Computed values

Compound, Space group, System, Method, Cleavage energy [J/m2]
AlGeTe3, P-31m, "sheet, 1 layer", r²SCAN+D3(BJ), 0.27
Co2NbTe3, P21/m, "2D sheet, number of layers: 2", rVV10, 0.50
BrOYb, P4/nmm, "2D sheet, number of layers: 2", sX-LDA, 0.11
PbSeTeZn, P3m1, "2D sheet, number of layers: 2", rVV10, 0.36
In2PbF4, I4/mmm, "sheet, 4 layers", r²SCAN+rVV10, 0.47
S2Ti, P63mc, "2D sheet, 1-layer-thick film", optPBE-vdW, 0.35
ordered Hf0.5Ti0.5S0.5Se1.5, Pm, "2D sheet, number of layers: 3", r²SCAN+D3(BJ), 0.40
AuGaBrI3, P1, "sheet, 2 layers", PET-OMat-S+D3(BJ) (machine-learned potential), 0.25